Simulation summary

| formula | space group | theory | size of the spin moment per cobalt atom with spin-orbit interaction included [Bohr magnetons] |
|---|---|---|---|
| NbCoNiPt | Pmmm | r2SCAN | 1.13 |